Compound & Space group & Case & Theory & Remark & Result & observed \\
\hline
TaMoIr6 & P-6m2 & - & DFT (r2SCAN) & - & reflectivity for light of wavelength 450 nm 61 %; reflectivity for light of wavelength 550 nm 60 %; reflectivity for light of wavelength 633 nm 58 %; reflectivity for light of wavelength 650 nm 58 % & - \\
In$_{2}$C$_{3}$N$_{6}$ & R$\bar{3}$c & oxygen substitutional on nitrogen (O$_\text{N}$) & DD-RSH-CAM & further charges may be stable & (+1/0) CTL above the VBM 4.01 eV; (+1/0) CTL below the CBM 0.68 eV; (0/-1) CTL above the VBM 4.37 eV; (0/-1) CTL below the CBM 0.32 eV & - \\
In$_{2}$IrSr & Cmcm & - & DFT (r2SCAN) & - & elastic compliance S$_{11}$ at 0 K 26.6 1/TPa; elastic compliance S$_{22}$ at 0 K 18.2 1/TPa; elastic compliance S$_{33}$ at 0 K 24.3 1/TPa; elastic compliance S$_{12}$ at 0 K -5.26 1/TPa; elastic compliance S$_{13}$ at 0 K -18.4 1/TPa; elastic compliance S$_{23}$ at 0 K -1.98 1/TPa & - \\
Sc$_{3}$CS$_{2}$ (011) & Immm & outermost layer Sc, subsurface C & DFT (r2SCAN) & - & vacuum work function 3.11 eV & - \\
IrEuSi$_{3}$ & I4mm & - & DFT (r2SCAN) & - & 5d orbital population per Eu atom (occupied states) 2.0; occupied Eu 5d band center relative to the Fermi level -3.69 eV; 4f orbital population per Eu atom (occupied states) 6.7; occupied Eu 4f band center relative to the Fermi level -0.40 eV; 5d orbital population per Ir atom (occupied states) 8.1; occupied Ir 5d band center relative to the Fermi level -3.65 eV & - \\
Ga$_{3}$Nb$_{3}$Ti$_{7}$Sb$_{3}$ & P$\bar{6}$2m & aluminum substitutional on antimony (Al$_\text{Sb}$), site fraction 1/6 & PET-OMAD-S (machine-learned potential) & - & ΔE$_{sub}$ 0.56 eV & - \\
Bi2Te3 & R3m & - & r2SCAN+rVV10 & - & square root of the per-axis mean-square displacement (MSD) of Bi at 0 K 0.039 Å; square root of the per-axis mean-square displacement (MSD) of Te at 0 K 0.041 Å & - \\
Mo$_{2}$BC (101) & Cmcm & - & DFT (PBEsol) & - & vacuum work function 4.57 eV & - \\
Mo$_{6}$Nb$_{5}$Hf & P4/mmm & - & linear response in r2SCAN & - & EPC constant λ 0.67 & - \\
C15 Bi$_{2}$Cs & - & - & r2SCAN+rVV10 & - & magnetization M 0.00 μB per atom & - \\
ZnNaAsO$_{4}$ & I$\bar{4}$ & - & DFT (PBEsol) & doubtful & directionally averaged hole effective mass (harmonic mean) 3.071 m0 & - \\
ordered Mg$_{0.75}$Cd$_{0.25}$Te & P$\bar{4}$m2 & selenium substitutional on tellurium (Se$_\text{Te}$) (next to 2 Cd and 2 Mg), site fraction 1/16 & DFT (r2SCAN) & - & a 4.573 Å; unit cell dimension c 12.88 Å; average of the 4 shortest interatomic distances from the doping site 2.656 Å; ΔV/V (per-atom volumes) -1.390 % & - \\
C2/m Lu2Si2O7(110) on P-3m1 La2O3(0001) & - & - & r2SCAN+rVV10 with HSE06 band edges & - & valence-band edge of Lu$_{2}$Si$_{2}$O$_{7}$ above that of La$_{2}$O$_{3}$ -1.17 eV; conduction-band edge of Lu$_{2}$Si$_{2}$O$_{7}$ above that of La$_{2}$O$_{3}$ 0.282 eV & - \\
Sr$_{2}$BaS$_{3}$ & P$\bar{3}$m1 & - & r2SCAN+rVV10 shifted to the HSE06 gap & - & static refractive index n(0) 2.09; ε$_{inf}$ 4.36; 589 nm refractive index 2.17; long-wavelength birefringence 0.004; optical birefringence at 589 nm 0.005; Abbe's number 17 & - \\
Mo$_{3}$Zr$_{2}$C$_{5}$ & P$\bar{6}$m2 & - & DFT (LDA) & - & formation enthalpy -0.50 eV per atom & - \\
rutile ZnF$_{2}$ & P4$_{2}$/mnm & - & PBE0 & - & calculated band-gap energy 6.86 eV & band gap = 7.0 eV \\
FeMn$_{2}$F$_{6}$ & P4$_{2}$/mnm & - & r2SCAN+U & - & square root of the per-axis mean-square displacement (MSD) of Mn at 298 K 0.093 Å; square root of the per-axis mean-square displacement (MSD) of Fe at 298 K 0.087 Å; square root of the per-axis mean-square displacement (MSD) of F at 298 K 0.120 Å & - \\
Ba$_{5}$B$_{4}$O$_{10}$F$_{2}$ (10$\bar{1}$) & C2/c & outermost layer Ba, subsurface O, from the bulk band edges & DFT (r2SCAN) & - & surface electron affinity (EA) -0.44 eV & - \\
Rb$_{2}$TeSe$_{4}$ & C2/m & - & r2SCAN+rVV10 & - & b-axis hole mass m$_{h}$,b 0.53 m0; hole effective mass m$_{h}$* at 13° from the (001) normal 0.62 m0; effective mass of holes at 13° to the a-axis 1.5 m0 & - \\
La2TaNb3Rh4 & C222 & - & DFT (PBEsol) & - & θ$_{D}$ from elastic constants 273.3 K & - \\
Sr2Ni2Rh & Immm & - & DFT (r2SCAN) & - & ⟨V$_{Bader}$⟩(Sr) 19.0 Å3; ⟨V$_{Bader}$⟩(Ni) 19.4 Å3; ⟨V$_{Bader}$⟩(Rh) 26.5 Å3 & - \\
Sc$_{6}$CO$_{5}$ & C2/m & - & DFT (r2SCAN) & - & atomic volume 11.3 Å^3/atom & - \\
AlFeTa$_{6}$ & Pm$\bar{3}$ & - & DFT (r2SCAN) & - & DOS at E$_{F}$ with SOC 0.74 per eV per atom; cohesive energy with SOC 6.74 eV per atom & - \\
LaRh6Ge3Si & P-6m2 & - & DFT (r2SCAN) & - & closest Rh–Si contact distance 2.43 Å; closest Rh–Ge contact distance 2.50 Å; closest La–Ge contact distance 3.14 Å & - \\
Sn$_{4}$ZnCu$_{3}$Sr$_{2}$ & P$\bar{4}$m2 & - & DFT (r2SCAN) & - & size of the Zn NMR quadrupolar coupling C$_{Q}$ 5.54 MHz; highest pure quadrupole resonance frequency of zinc 1.66 MHz & - \\
Ru$_{2}$HfSc$_{2}$ & P$\bar{3}$m1 & - & DFT (PBEsol) & - & lowest ω$_{opt}$(Γ) (< 0 if imaginary) 123.0 cm-1 & - \\
vanadium disilicide/gallium arsenide (110) metal-semiconductor junction & - & - & r2SCAN with HSE06 band edges & this method failed a lab check: a barrier's change between two contacts on one III–V crystal; this method failed a lab check: a barrier's change between two nitrides or other such compounds on Si or Ge & n-type barrier height 0.59 eV; p-type barrier height 0.63 eV & - \\
K3BiS3 & P213 & - & r2SCAN+rVV10 and r2SCAN & - & conduction-band Fröhlich electron–phonon coupling constant 4.46; electron polaron binding energy 133 meV; mean polar LO phonon energy 28 meV & - \\
GaAg$_{2}$Ca & Pnma & - & DFT (r2SCAN) & - & intraband plasma frequency 2.87 eV; root mean square (RMS) electron velocity on the Fermi surface 4.55 ×10⁵ m/s; ρ·λ 29.6 ×10⁻¹⁶ Ω m²; plasma frequency along the direction where it is lowest 2.09 eV; plasma frequency along the direction where it is highest 3.54 eV; electrical resistivity times electron mean free path (ρ·λ) for transport along the best axis 20.4 ×10⁻¹⁶ Ω m² & - \\
AgZn2GaSe4 & I-42m & Zn on Ga's site & r2SCAN with HSE06 band edges & further charges may be stable & N$_{unpaired}$ (q = 0) 1; N$_{unpaired}$ (q = -1) 0.00 & - \\
Sc2IrPtIn4 & Amm2 & - & DFT (r2SCAN) & - & bare conduction-electron plasma energy E$_{p}$ 3.81 eV; unscreened plasma energy (minimum over polarisation directions) 3.43 eV; energy of the lowest plasmon mode 13.23 eV; percentage of solar radiation absorbed by an opaque slab 44 %; visible light transmission (VLT) through a 10 nm film 20 %; hyperbolic window width 0.00 eV & - \\
AmCO$_{3}$F & P$\bar{6}$2m & - & DFT (r2SCAN) & - & depth of the other spin channel's band edge below the valence band maximum 0.12 eV; CBM offset between the two spin channels 0.00 eV & - \\